Computed values

[r2SCAN+rVV10] Li3YTe3 in No. 148: shortest Li–Te bond length = 2.74 Å, shortest Y–Te bond length = 3.08 Å
[HSE] Li3Ti4PdPt3In3Sn in No. 160: calculated smallest valence-to-conduction band separation at the same k-point = 1.29 eV